Simulation summary

## CuFeICl3 (P1)
r2SCAN+U+rVV10 results
magnetization M: 0.00 Bohr magnetons per atom

## magnesium manganese chloride (MgMn3Cl8) (R-3m, no. 166)
HSE06 results
computed smallest direct gap: 4.84 eV